First-principles data

Crystal & Space group & Case & Method & Adsorption energy of CO by r2SCAN [eV] & Adsorption energy of COOH by r2SCAN [eV] & Adsorption energy of CO less that of COOH by r2SCAN [eV] \\
\hline
CuTe & P3m1 & (0001) surface & DFT-r2SCAN & -0.31 & -0.60 & 0.30 \\